We ran PBEsol on LaPd₆As [P4/mmm] and found that its electronic density of states near the Fermi level (within about 0.2 eV) is 0.429 states/eV per atom, its G_Hill is 32.80 GPa, its isotropic Young's modulus in the Voigt–Reuss–Hill (VRH) scheme is 91.65 GPa, its single-crystal elastic constant C11 is 173.5 GPa, its single-crystal elastic constant C12 is 124.8 GPa and its single-crystal elastic constant C13 is 140.7 GPa.

We ran WC on Ti₄RuCo₄Ni [P4/mmm] and found that its electronic density of states near the Fermi level (within about 0.2 eV) is 0.956 states/eV per atom.

We ran r2SCAN+SOC on Sc₃Se₂S₂ [C2/m] (+2% biaxial strain in the (001) plane) and found that its electronic density of states near the Fermi level (within about 0.2 eV) is 0.311 states/eV per atom.

When GaAuBi₂ [R3m] (at 1.5 GPa) is calculated with r2SCAN+D4, the electronic density of states near the Fermi level (within about 0.2 eV) is 0.482 states/eV per atom and the average Fermi velocity is 6.442 10⁵ m/s.